rhombohedral Li<sub>2</sub>Ca(CO<sub>3</sub>)<sub>2</sub> [#148]
functional: r2SCAN+rVV10
in-plane (ab) electron effective mass: 2.5 m₀
electron effective mass m<sub>e</sub>* along the c direction: 2.1 m₀

chalcopyrite AgAlTe<sub>2</sub>
functional: r2SCAN+SOC
relaxation-time-normalized electrical conductivity of the undoped crystal at 900 K: 0.00019 ×10¹⁸ per Ω m s